When tetragonal HfMoS5 in I4mm, tetragonal is calculated with PET-OMat-S (machine-learned potential), the cell volume V is 488.7 Å³ and the number of atoms in the cell is 14.
We ran r²SCAN on cubic Ca2PdAu in Fm-3m, cubic and found that its cell volume (16 atoms) is 361.1 Å³.
We ran DFT-LDA on tetragonal MgSnO2 in P4mm, tetragonal and found that its unit cell volume is 66.86 Å³ and its number of formula units Z is 1.
We ran revPBE on cubic CeB6 in Pm-3m, cubic and found that its unit cell volume (Z = 1) is 70.98 Å³.
We ran r²SCAN+U+rVV10 on cubic Na6VBr8 in Fm-3m, cubic and found that its unit cell volume is 1598 Å³ and its number of atoms in the cell is 60.
We ran r²SCAN on orthorhombic HfZr2N4 in Cmcm, orthorhombic and found that its volume of the conventional unit cell (28 atoms) is 339.9 Å³.
We ran r²SCAN on orthorhombic Ti5AuZn4 in Pmmm, orthorhombic and found that its unit cell volume (Z = 1) is 156.8 Å³ and its volume per atom is 15.68 Å³.
We ran GGA-PBEsol on CeS in Fm-3m and found that its conventional cell volume (8 atoms) is 175.4 Å³.
When tetragonal V2In in I4/mmm, tetragonal is calculated with GGA-PBEsol, the unit-cell volume (6 atoms) is 93.23 Å³.
When tetragonal Ca2ZnP2 in I4/mmm, tetragonal is calculated with PBEsol+D3, the volume of the conventional unit cell (10 atoms) is 241.9 Å³.
When monoclinic Hf8C3N4 in C2/m, monoclinic is calculated with r²SCAN, the volume of the unit cell is 382.2 Å³ and the number of formula units Z is 2.
When tetragonal Cs2PdHgCl6 in I4/mmm, tetragonal is calculated with SevenNet-0 (machine-learned potential), the unit-cell volume is 659.4 Å³ and the number of atoms in the cell is 20.
We ran GGA-PBEsol on cubic MgY2Zn in Fm-3m, cubic and found that its volume of the conventional unit cell (16 atoms) is 382.3 Å³ and its volume per atom is 23.89 Å³.
We ran r²SCAN on tetragonal DyYNi3P3O in P4/nmm, tetragonal and found that its volume of the conventional unit cell (18 atoms) is 256.5 Å³.
We ran r²SCAN+rVV10 on rhombohedral CaBi2Te4 in R-3m, rhombohedral and found that its volume of the conventional unit cell (hexagonal axes, 21 atoms) is 723.2 Å³.
When cubic CuAg3 in Pm-3m, cubic is calculated with r²SCAN+SOC, the cell volume V is 63.43 Å³, the number of atoms in the cell is 4 and the volume per atom is 15.86 Å³.
When orthorhombic AgZn5 in Cmmm, orthorhombic is calculated with PET-OMAD-S (machine-learned potential), the conventional cell volume is 172.6 Å³ and the number of atoms in the cell is 12.
When In3AsO7 in Cmcm is calculated with r²SCAN+rVV10, the cell volume V is 495.9 Å³ and the number of formula units Z is 4.
We ran GGA-PBE on tetragonal SrPbNb2O6 in P4/mmm, tetragonal and found that its unit-cell volume is 135.0 Å³, its number of formula units Z is 1 and its volume per atom is 13.50 Å³.
We ran GGA-PBEsol on Ta3AuC2Sb in P21/m and found that its unit cell volume is 208.6 Å³ and its number of formula units Z is 2.
When orthorhombic Zr5In3 in Cmmm, orthorhombic is calculated with optPBE-vdW, the conventional cell volume is 361.0 Å³, the number of formula units Z is 2 and the volume per atom is 22.56 Å³.
When Sr2Ni2In3 in C2/m is calculated with r²SCAN, the cell volume V is 331.2 Å³ and the number of formula units Z is 2.
We ran MACE-MPA-0+D3(BJ) (machine-learned potential) on triclinic SiAsS in P-1, triclinic and found that its volume of the unit cell (6 atoms) is 139.8 Å³.
When rhombohedral Hg5Se2Te3 in R3m, rhombohedral is calculated with SevenNet-l3i5 (machine-learned potential), the unit-cell volume (hexagonal axes, 30 atoms) is 1036 Å³.
When rhombohedral LiTaTeO6 in R3, rhombohedral is calculated with r²SCAN, the cell volume (hexagonal axes) is 305.4 Å³ and the number of formula units Z is 3.
When tetragonal W2N in P42/mnm, tetragonal is calculated with HSE, the unit cell volume is 73.80 Å³ and the number of atoms in the cell is 6.
When cubic HgGa2 in Fm-3m, cubic is calculated with GGA-PBE, the unit cell volume is 281.2 Å³ and the number of formula units Z is 4.
We ran r²SCAN on wurtzite CdTe in P63mc, hexagonal and found that its unit cell volume (4 atoms) is 141.1 Å³ and its volume per atom is 35.29 Å³.
When cubic Rb2CaHgF6 in Fm-3m, cubic is calculated with GGA-PBEsol, the cell volume V is 723.3 Å³ and the number of formula units Z is 4.
When orthorhombic La3MnO7 in Cmcm, orthorhombic is calculated with r²SCAN, the unit cell volume is 610.3 Å³ and the number of formula units Z is 4.
When tetragonal ScInAl2N4 in P-4m2, tetragonal is calculated with PET-OMat-S (machine-learned potential), the conventional cell volume is 102.7 Å³ and the number of formula units Z is 1.
When hexagonal Zr2Ir2GaAl in P-6m2, hexagonal is calculated with PET-OMAD-S (machine-learned potential), the volume of the unit cell is 99.60 Å³ and the number of atoms in the cell is 6.